When rhombohedral LiAuBr2 [R-3m, #166] is calculated with DFT (PBEsol), the formation energy is -0.9 eV per atom.

We ran r2SCAN meta-GGA on trigonal KNa2Cl3 [P-3m1, #164] and found that its formation energy is -2.1 eV per atom.

When tetragonal TiNbRh2 [P4/mmm, #123] is calculated with r2SCAN meta-GGA, the formation energy is -0.7 eV per atom.

We ran r2SCAN meta-GGA on AlB2-type ZrB2 [P6/mmm, #191] and found that its formation energy is -1.1 eV per atom. Experiment gives it a formation enthalpy of -78 kcal/mol, or -1.13 eV/atom (hexagonal).

When tetragonal YBiO2F2 [P-4m2, #115] is calculated with DFT (PBEsol), the formation energy is -2.9 eV per atom.

We ran r2SCAN meta-GGA on orthorhombic MnFe2Sn3 [Cmmm, #65] and found that its formation energy is 0.0 eV per atom.

When tetragonal ZrNb2Mn [P4/mmm, #123] is calculated with MACE-MPA-0 (machine-learned potential), the formation energy is 0.0 eV per atom.

When trigonal Sn5Si2C [P3m1, #156] is calculated with LAK, the formation energy is 0.5 eV per atom.

When hexagonal TaCu [P-6m2, #187] is calculated with r²SCAN+D3(BJ)-ATM, the formation energy is 0.3 eV per atom.

We ran r2SCAN meta-GGA on rhombohedral Ca3BiRu4O14 [R-3m, #166] and found that its formation energy is -1.8 eV per atom.

When monoclinic Mo15N16 [Cm, #8] is calculated with r2SCAN meta-GGA, the formation energy is -0.5 eV per atom.

When orthorhombic NiV2Te5 [Cmcm, #63] is calculated with r²SCAN+rVV10, the formation energy is -0.4 eV per atom.

We ran r2SCAN meta-GGA on tetragonal Ta2FeIr9 [P4/mmm, #123] and found that its formation energy is -0.5 eV per atom.

We ran BEEF-vdW on rhombohedral AsI3 [R-3, #148] and found that its formation energy is -0.2 eV per atom. In experiments on AsI3 (R-3), the formation enthalpy is -58.2 kJ/mol (D0_5, trigonal, 298 K).

When trigonal ZrTaS2Te2 [P3m1, #156] is calculated with vdW-DF2, the formation energy is -1.0 eV per atom.

When EuCoGe3 [I4mm] is calculated with r2SCAN meta-GGA, the formation energy is -0.4 eV per atom.

We ran HSE06 hybrid DFT on rhombohedral Hg3S2Se [R3m, #160] (remark: doubtful: it includes the strain energy of another functional's geometry) and found that its formation energy is -0.2 eV per atom.

When Fe9Co2Pt [P4/mmm] is calculated with DFT (PBEsol), the formation energy is 0.0 eV per atom.

When rhombohedral PbLa2Br2 [R-3m, #166] is calculated with r²SCAN+rVV10, the formation energy is -1.6 eV per atom.

When tetragonal SiPd2 [I4/mmm, #139] is calculated with DFT (PBEsol), the formation energy is -0.6 eV per atom. Experiment gives SiPd2 (P-62m) a formation enthalpy of -240 kJ/mol, or -0.828 eV/atom (298 K).

We ran r2SCAN meta-GGA on InRhVO6 [P-1] and found that its formation energy is -1.8 eV per atom.

We ran r²SCAN+rVV10 on rhombohedral YRu2NiGa4 [R-3m, #166] and found that its formation energy is -0.5 eV per atom.

We ran r2SCAN meta-GGA on La3Cr2N6 [I4/mmm] and found that its formation energy is -1.2 eV per atom.

When cubic GdB6 [Pm-3m, #221] is calculated with r2SCAN meta-GGA, the formation energy is -0.5 eV per atom.

When tetragonal RhCo2Fe9 [P4/mmm, #123] is calculated with DFT (PBEsol), the formation energy is 0.1 eV per atom.

We ran r2SCAN meta-GGA on Sc3Mg3Pd2 [P-62m] and found that its formation energy is -0.5 eV per atom.

When monoclinic In2BiSbS4 [P2/m, #10] is calculated with DFT (PBEsol), the formation energy is -0.3 eV per atom.

When monoclinic Mg3Zr2TiN6 [C2/m, #12] is calculated with r2SCAN meta-GGA, the formation energy is -1.6 eV per atom.

We ran SG4 on AgLi2IrH6 [P-3m1] and found that its formation energy is -0.2 eV per atom.

When HfMoB4 [Immm] is calculated with rev-vdW-DF2, the formation energy is -0.7 eV per atom.

We ran r2SCAN meta-GGA on orthorhombic Sr2PtAg2 [Cmcm, #63] and found that its formation energy is -0.5 eV per atom.

When rhombohedral ZrSeHBr [R3m, #160] is calculated with r²SCAN+D3(BJ), the formation energy is -1.4 eV per atom.